Computed values

compound, space group, functional, min. optical phonon freq. at Γ (imag. as negative) [cm⁻¹]
rhombohedral Co₈Mn₄SiSn₃, "R3̄m, No. 166", PET-OMat-S (machine-learned potential), 67.27